ZnC<sub>2</sub>S<sub>2</sub>O<sub>6</sub>F<sub>6</sub> (space group R-3, rhombohedral)
functional: r2SCAN+rVV10
net magnetic moment μ: 0.00 μB/atom